DFT results

Mg30MnSnO32 (P4/mmm) by r2SCAN+U → conventional cell volume 617.6 Å³, number of atoms in the cell 64
orthorhombic HfZr2NbO8 (Pmm2) by PET-OMat-S (machine-learned potential) → unit-cell volume 135.9 Å³, number of formula units Z 1
tetragonal TiTaNbC3 (I4mm) by DFT-PBE → volume of the unit cell (Z = 2) 131.0 Å³
Sc3RuSi3 (Pnma) by DFT-r2SCAN → volume of the conventional unit cell 479.1 Å³, number of atoms in the cell 28
tetragonal Au5Li4 (I4/mmm) by DFT-PBEsol → unit-cell volume (18 atoms) 284.7 Å³
orthorhombic AgPSe (Cmc2_1) by DFT-r2SCAN → cell volume V (Z = 8) 552.7 Å³
trigonal CaCd2As2 (P-3m1) by WC → cell volume (Z = 1) 118.0 Å³
AuPd2Al4 (Cmmm) by optB88-vdW → unit cell volume 232.1 Å³, number of atoms in the cell 14, volume per atom 16.58 Å³
BaCu3PaSe5 (C2/m) by DFT-r2SCAN → unit-cell volume 999.2 Å³, number of formula units Z 4
orthorhombic BaTl2Se4 (Cccm) by DFT-PBEsol → unit-cell volume 877.9 Å³, number of formula units Z 4
NaBiTe2 (R-3m) by DFT-HSE06 → volume of the unit cell (hexagonal axes) 393.9 Å³, number of formula units Z 3
L12 LiAl3 by HSEsol → cell volume 64.04 Å³, number of atoms in the cell 4
IrAsSe (P213) by rev-vdW-DF2 → cell volume (Z = 4) 217.0 Å³
Ca3Tm2UN6 (C2/m) by DFT-r2SCAN → volume of the unit cell 344.9 Å³, number of formula units Z 2, volume per atom 14.37 Å³
monoclinic Sr2Ge2Si (P2_1/m) by DFT-r2SCAN → conventional cell volume 261.5 Å³, number of formula units Z 2, volume per atom 26.15 Å³
orthorhombic SrAuSn2 (Cmcm) by N12 → volume of the unit cell (16 atoms) 432.9 Å³
Sn3Se4S2 (P-1) by PBE+D3(BJ) → conventional cell volume 220.4 Å³, number of formula units Z 1
Sr(NO3)2 (Pa-3) by DFT (LDA) → unit-cell volume (Z = 4) 431.6 Å³, volume per atom 11.99 Å³
InGa3N4 (R3m) by DFT-r2SCAN → cell volume (hexagonal axes) 298.8 Å³, number of atoms in the cell 24, volume per atom 12.45 Å³
tetragonal TaAu2Cu (P4/mmm) by DFT-PBEsol → unit cell volume 62.36 Å³, number of formula units Z 1
rhombohedral BiAlSe2 (R-3m) by r2SCAN+rVV10 → unit cell volume (hexagonal axes) 297.7 Å³, number of atoms in the cell 12
tetragonal CsHf6Si6Sb4Te2 (I4/mmm) by r2SCAN+rVV10 → cell volume (Z = 2) 815.9 Å³, volume per atom 21.47 Å³
NbIr2Cu (I4/mmm) by DFT (LDA) → unit-cell volume (8 atoms) 113.1 Å³
orthorhombic CrWB8 (Pmmm) by OFR2 → volume of the conventional unit cell (Z = 1) 80.32 Å³